CdGa<sub>2</sub>SnAs<sub>4</sub> (No. 121); HSE06+D3; unit-cell volume: 391.7 Å³; number of atoms in the cell: 16
Cd<sub>3</sub>S<sub>2</sub>Se (No. 10); PET-OMat-S (machine-learned potential); unit-cell volume: 261.8 Å³; number of atoms in the cell: 12
SrPt<sub>5</sub>Sb<sub>2</sub> (No. 71); r²SCAN; unit-cell volume: 321.8 Å³; number of formula units Z: 2
Y<sub>3</sub>GeTaCl<sub>5</sub> (No. 11); r²SCAN+rVV10; unit-cell volume: 2008 Å³; number of formula units Z: 8
Ba<sub>4</sub>Zr<sub>3</sub>TiO<sub>12</sub> (No. 123); r²SCAN; unit-cell volume (20 atoms): 287.4 Å³
RhCuAl<sub>2</sub> (No. 123); LDA; unit-cell volume (Z = 1): 50.99 Å³
TiMoS2Te2 (P-6m2); LDA; unit-cell volume (Z = 1): 124.1 Å³
RbAlBiH (P3m1); r²SCAN; unit-cell volume (Z = 1): 112.8 Å³
Cu<sub>2</sub>CdPbTe<sub>4</sub> (No. 121); r²SCAN; unit-cell volume: 498.3 Å³; number of atoms in the cell: 16
Ti<sub>4</sub>Pt<sub>4</sub>Pb<sub>3</sub>Si (No. 38); r²SCAN; unit-cell volume: 473.9 Å³; number of formula units Z: 2
AgCu<sub>2</sub>GaTe<sub>4</sub> (No. 25); r²SCAN; unit-cell volume (Z = 1): 220.3 Å³; volume per atom: 27.54 Å³
YCu<sub>2</sub>Si<sub>2</sub> (No. 139); r²SCAN; unit-cell volume (10 atoms): 155.8 Å³; volume per atom: 15.58 Å³
TaPt5Al (P4/mmm); r²SCAN; unit-cell volume (7 atoms): 110.7 Å³
BaCu2AlS4 (I-42m); r²SCAN; unit-cell volume: 335.5 Å³; number of atoms in the cell: 16
MnCo<sub>7</sub> (No. 123); GGA-PBEsol; unit-cell volume: 83.29 Å³; number of formula units Z: 1
K<sub>5</sub>AuO<sub>2</sub>I<sub>2</sub> (No. 55); r²SCAN+rVV10; unit-cell volume (Z = 2): 542.2 Å³
ErAgGe (No. 189); GGA-PBE; unit-cell volume: 184.1 Å³; number of formula units Z: 3; volume per atom: 20.46 Å³
NbAuAl (No. 63); r²SCAN; unit-cell volume (24 atoms): 394.6 Å³; volume per atom: 16.44 Å³
BaLaAgS3 (Cmcm); HSE; unit-cell volume: 632.9 Å³; number of atoms in the cell: 24
Y<sub>8</sub>CuGe<sub>5</sub> (No. 82); r²SCAN; unit-cell volume: 686.6 Å³; number of formula units Z: 2
thallic chloride (No. 139); r²SCAN+rVV10; unit-cell volume (8 atoms): 229.5 Å³; volume per atom: 28.69 Å³
Ti<sub>7</sub>Co<sub>3</sub>Zn<sub>2</sub>C<sub>7</sub> (No. 123); GGA-PBEsol; unit-cell volume: 197.2 Å³; number of formula units Z: 1
CsKSe (No. 129); r²SCAN; unit-cell volume (6 atoms): 240.3 Å³
Cs6Cr2O7 (P21/c); PBE+U; unit-cell volume (Z = 2): 735.3 Å³; volume per atom: 24.51 Å³
Ba<sub>3</sub>Au<sub>4</sub>Ga<sub>2</sub> (No. 12); r²SCAN; unit-cell volume (18 atoms): 509.9 Å³
TiTa<sub>4</sub> (No. 166); PET-OMAD-S (machine-learned potential); unit-cell volume (hexagonal axes): 260.7 Å³; number of formula units Z: 3; volume per atom: 17.38 Å³
ZrW (No. 65); GGA-PBEsol; unit-cell volume: 71.81 Å³; number of atoms in the cell: 4; volume per atom: 17.95 Å³
HfSb (P63/mmc); OFR2; unit-cell volume (8 atoms): 189.8 Å³
HfGaSi (No. 63); r²SCAN; unit-cell volume: 202.3 Å³; number of formula units Z: 4
Cu<sub>3</sub>Co<sub>3</sub>Te<sub>2</sub>O<sub>12</sub> (No. 199); r²SCAN+U; unit-cell volume: 881.6 Å³; number of formula units Z: 4
CoTi<sub>2</sub>O<sub>4</sub> (No. 227); r²SCAN (remark: doubtful); unit-cell volume: 605.4 Å³; number of atoms in the cell: 56; volume per atom: 10.81 Å³
ErAu2 (I4/mmm); vdW-DF3-opt2; unit-cell volume: 120.7 Å³; number of atoms in the cell: 6